r²SCAN predicts that LaAg2 (space group Imma, No. 74) has a superconducting energy gap of 0.15 meV, a relative spread of SC gap values of 38 %, a London penetration depth λL of 63 nm, a coherence length in the superconducting state of 380 nm, an electronic heat capacity coefficient renormalised by electron-phonon coupling of 9.0 mJ/(K² mol of formula units) and a spin-summed Fermi-level DOS of 0.81 per eV per atom. r²SCAN predicts that γ-brass Rh2Zn11 has a superconducting energy gap of 0.039 meV, a London penetration depth λL of 51 nm, a coherence length in the superconducting state of 2500 nm, an electronic heat capacity coefficient renormalised by electron-phonon coupling of 12 mJ/(K² mol of formula units), a spin-summed Fermi-level DOS of 0.27 per eV per atom and an ωp of 4.6 eV. r²SCAN predicts that WMo3 (space group Fm-3m, No. 225) has a superconducting energy gap of 0.026 meV, a London penetration depth λL of 31 nm, a coherence length in the superconducting state of 4900 nm, an electronic heat capacity coefficient renormalised by electron-phonon coupling of 6.4 mJ/(K² mol of formula units), a spin-summed Fermi-level DOS of 0.50 per eV per atom and an ωp of 7.5 eV. PBEsol+SOC gives HfTi2N3 (space group Immm, No. 71) a superconducting energy gap of 1.1 meV, a relative spread of SC gap values of 44 %, a London penetration depth λL of 36 nm, a coherence length in the superconducting state of 78 nm, an electronic heat capacity coefficient renormalised by electron-phonon coupling of 9.0 mJ/(K² mol of formula units) and a spin-summed Fermi-level DOS of 0.38 per eV per atom.